Simulation summary

* θ-alumina (space group C2/m), nearest-neighbor F_O–H_i pair: HSE06 magnetic moment (q = +2) 0 μ_B, magnetic moment (q = 0) 0 μ_B, magnetic moment (q = -2) 0 μ_B
* monoclinic HfO2 (space group P21/c), Nb on Hf's site next to Si on Hf's site: HSE06 magnetic moment (q = +2) 1 μ_B, magnetic moment (q = +1) 0 μ_B, magnetic moment (q = 0) 1 μ_B, magnetic moment (q = -1) 2 μ_B, magnetic moment (q = -2) 1 μ_B, magnetic moment (q = -3) 2 μ_B